DFT results

monoclinic lanthanum yttrium copper oxide (La$_{2}$YCu$_{3}$O$_{6}$) in C2/m / r²SCAN / mean distance between the lanthanum site and the 6 closest atoms: 2.438 Å